First-principles data

Rb2Nd(NO3)5·4H2O [Cc]
functional: r²SCAN
effective mass of electrons at an angle of 5° to [10−1]: 42 m₀

C8H8Br2O6 [#14]
functional: r2SCAN+rVV10
effective electron mass in the b direction: 2.6 m₀
electron effective mass along a direction 20° from [001]: 4.0 m₀
effective mass of electrons at an angle of 10° to [101]: 5.2 m₀

Cs2Zn3GeP4 [C222]
functional: r2SCAN+rVV10
c-axis electron effective mass: 0.19 m₀
electron effective mass along [100]: 0.19 m₀
effective electron mass in the b direction: 5.1 m₀

Zn2LiKBr6 [#15]
functional: r2SCAN+rVV10
conduction-band effective mass at 2° from the a axis: 0.42 m₀
me* (2° from c*): 0.43 m₀
effective electron mass in the b direction: 0.49 m₀

MnMgLi2F6 [#146]
functional: r2SCAN+U
electron effective mass in the ab plane: 0.61 m₀
c-axis electron effective mass: 0.60 m₀

CsHSi2O5 [#62]
functional: r²SCAN
c-axis electron effective mass: 0.45 m₀
electron effective mass along [100]: 0.53 m₀
effective electron mass in the b direction: 0.53 m₀

Na2LaAcS4 [P2/m]
functional: r2SCAN+rVV10
effective mass of electrons at an angle of 2° to [10−1]: 0.58 m₀
effective electron mass in the b direction: 0.74 m₀
effective mass of electrons at an angle of 2° to [101]: 0.76 m₀

AgGdS2 [#92]
functional: r²SCAN
electron effective mass in the ab plane: 16 m₀
c-axis electron effective mass: 8.9 m₀

C17H17ClO4 [#2]
functional: r2SCAN+rVV10
electron effective mass along [100]: 1.3 m₀

NiZnSr3O6 [#167]
functional: r2SCAN+U
electron effective mass in the ab plane: 8.8 m₀
c-axis electron effective mass: 9.0 m₀

CoBiSeO6 [#163]
functional: r2SCAN+U
electron effective mass in the ab plane: 1.1 m₀
c-axis electron effective mass: 0.77 m₀

FeNa3KH6 [#166]
functional: r²SCAN
electron effective mass in the ab plane: 0.45 m₀
c-axis electron effective mass: 0.57 m₀